{"compound": "CaAlO(BO3)", "space_group": "Ccc2", "method": "r²SCAN", "electrons per atom (filled shells, Al 3p)": 0.7, "band centre from the valence band top (filled shells, Al 3p) [eV]": -3.11, "electrons per atom (filled shells, B 2p)": 1.0, "band centre from the valence band top (filled shells, B 2p) [eV]": -3.76, "electrons per atom (filled shells, O 2p)": 5.1, "band centre from the valence band top (filled shells, O 2p) [eV]": -2.03}
{"compound": "K3MnPu2Se6", "space_group": "C2/m", "method": "r2SCAN+rVV10", "sizes of spin moments (with spin-orbit coupling, Mn) [μB]": 4.47, "sizes of spin moments (with spin-orbit coupling, Pu) [μB]": 4.36, "net spin moment (with spin-orbit coupling) [μB per formula unit]": 13.72}
{"compound": "Nb2S9", "space_group": "P-1", "method": "r2SCAN+rVV10 and r2SCAN", "electron Frohlich coupling": 0.494, "electron polaron binding [meV]": 12, "electron polaron mass [m_e]": 1.7, "hole Frohlich coupling": 0.609, "hole polaron binding [meV]": 14, "hole polaron mass [m_e]": 2.4}
{"compound": "Ga2GeO5", "space_group": "Pnnm", "system": "neutral germanium vacancy (VGe), germanium chemical potential at its upper limit", "method": "r²SCAN", "change of net moment [μB]": 0.0}
{"compound": "ScCo2SiC", "space_group": "Cmcm", "method": "r²SCAN", "interband ε2 (3 eV)": 13, "interband ε2 (5 eV)": 9.4}
{"compound": "Fr2VOF4·H2O", "space_group": "C2/c", "method": "r2SCAN+U shifted to the HSE06 gap", "onset of direct absorption at 1 per μm [eV]": 6.80, "calculated onset above band gap [eV]": 2.66, "onset of direct absorption at 10 per μm [eV]": 6.85, "direct absorption at 589 nm [per μm]": 0.00, "efficiency of an ideal solar cell 0.5 μm thick by direct absorption [%]": 0.0}
{"compound": "CuC6N2H4SCl", "space_group": "Ima2", "method": "r2SCAN+rVV10", "energy above hull [meV/atom]": 294, "cohesive energy [eV/atom]": 4.94, "density [g/cm³]": 2.24}
{"compound": "bulk 2H-molybdenum(IV) sulfide", "system": "hydrogen hopping between interstitial positions, charge state +1", "method": "r²SCAN", "remark": "this method missed its lab check", "migration barrier (within the (0 0 1) plane) [eV]": 0.19}
{"compound": "CaF2", "space_group": "Pnma", "method": "r²SCAN", "elastic constant (C11) [GPa]": 153, "elastic constant (C12) [GPa]": 50.2, "elastic constant (C13) [GPa]": 59.8, "elastic constant (C22) [GPa]": 129, "elastic constant (C23) [GPa]": 56.0, "elastic constant (C33) [GPa]": 160}
{"compound": "InAl2B28", "space_group": "P1", "method": "r²SCAN", "nearest neighbours (B–B) [Å]": 1.73, "nearest neighbours (Al–B) [Å]": 2.06, "nearest neighbours (In–B) [Å]": 2.37}
{"compound": "ordered In0.8Ga0.2", "space_group": "I4/m", "method": "r2SCAN+rVV10", "volume [Å³/atom]": 24.2}
{"compound": "Ru3AsP", "space_group": "P3m1", "system": "(1+1) SL", "method": "HSE", "volume [Å³/atom]": 14.2}
{"compound": "Al2SiO5", "space_group": "Pnnm", "system": "nitrogen atom occupying an oxygen lattice site (NO), Wyckoff site 4g, x = 0.42, y = 0.64, z = 0", "method": "r2SCAN with HSE06 band edges", "remark": "further charges may be stable", "transition level above valence band (+2/0) [eV]": 0.99, "transition level below conduction band (+2/0) [eV]": 5.84, "transition level above valence band (0/-1) [eV]": 2.81, "transition level below conduction band (0/-1) [eV]": 4.02}
{"compound": "YInBr6", "space_group": "C2", "method": "r2SCAN+rVV10", "energy above hull [meV/atom]": 12, "cohesive energy [eV/atom]": 3.54, "density [g/cm³]": 4.35}
{"compound": "Sc4P3Te", "space_group": "P63/mmc", "method": "r²SCAN", "density [g/cm³]": 4.10, "energy above competing phases [meV/atom]": 1, "cohesive energy [eV/atom]": 5.23, "states at Fermi level [per eV per atom]": 0.20}
{"compound": "CrB-type strontium monosilicide", "space_group": "Cmcm", "system": "conduction electrons", "method": "r2SCAN+SOC", "remark": "The undoped crystal's own electrons and holes change the coefficient by 10 μV/K or more up to 10²¹ per cm³ at 300 K, up to 10²¹ at 600 K and up to 10²¹ at 900 K, and the second set's often at heavier doping and lower temperature too. Those values, of which some even have their sign reversed, hang on the overlap, and on giving electrons and holes the same relaxation time. r2SCAN can close a real gap", "Seebeck coefficient at 300 K (doping 1e+18 per cm³) [μV/K]": 1, "Seebeck coefficient at 300 K (doping 1e+19 per cm³) [μV/K]": 1, "Seebeck coefficient at 300 K (doping 1e+20 per cm³) [μV/K]": 1, "Seebeck coefficient at 300 K (doping 1e+21 per cm³) [μV/K]": -1}